r²SCAN + SOC gives BaYCuTe3 (space group Cmcm) (remark: The undoped crystal's own electrons and holes change the coefficient by 10 μV/K or more up to 10¹⁸ per cm³ at 600 K and up to 10¹⁹ at 900 K, and the second set's often at heavier doping and lower temperature too. Those values hang on the gap, and on giving electrons and holes the same relaxation time. r2SCAN usually makes a gap too narrow. HSE06 gives these bands a gap of 0.90 eV) an intrinsic electrical conductivity in the a direction divided by the relaxation time at 300 K of 2e-05 ×10¹⁸ per Ω m s, an intrinsic electrical conductivity in the a direction divided by the relaxation time at 600 K of 0.016 ×10¹⁸ per Ω m s, an intrinsic electrical conductivity in the a direction divided by the relaxation time at 900 K of 0.20 ×10¹⁸ per Ω m s, an undoped electrical conductivity over relaxation time along the b axis at 300 K of 7.2e-06 ×10¹⁸ per Ω m s, an undoped electrical conductivity over relaxation time along the b axis at 600 K of 0.0066 ×10¹⁸ per Ω m s and an undoped electrical conductivity over relaxation time along the b axis at 900 K of 0.086 ×10¹⁸ per Ω m s.